Task: estimate the r2SCAN result for Al4 Ba1 Co1 (space group Pmma).
Answer: Ba 5d contribution to N(EF) in states per eV per Ba atom 0.45, Co 3d contribution to N(EF) in states per eV per Co atom 0.76 and Al 3p contribution to N(EF) in states per eV per Al atom 0.29

Q: What does r2SCAN give for La8AgSn2 (space group C2/m)?
A: The La 5d contribution to N(EF) in states per eV per La atom is 1.09, the La 4f contribution to N(EF) in states per eV per La atom is 0.12, the Ag 4d contribution to N(EF) in states per eV per Ag atom is 0.078, the Sn 5s contribution to N(EF) in states per eV per Sn atom is 0.020 and the Sn 5p contribution to N(EF) in states per eV per Sn atom is 0.20.

Task: estimate the r2SCAN+rVV10 result for Ge1 La1 S1 Y1 (space group R3m).
Answer: La 5d contribution to N(EF) in states per eV per La atom 0.21, La 4f contribution to N(EF) in states per eV per La atom 0.047, Y 4d contribution to N(EF) in states per eV per Y atom 0.19, Ge 4s contribution to N(EF) in states per eV per Ge atom 0.001, Ge 4p contribution to N(EF) in states per eV per Ge atom 0.35 and S 3p contribution to N(EF) in states per eV per S atom 0.048

Task: estimate the r2SCAN result for Ag1 La2 Mg1 (space group P4/mmm).
Answer: La 5d contribution to N(EF) in states per eV per La atom 1.52, La 4f contribution to N(EF) in states per eV per La atom 0.11 and Ag 4d contribution to N(EF) in states per eV per Ag atom 0.098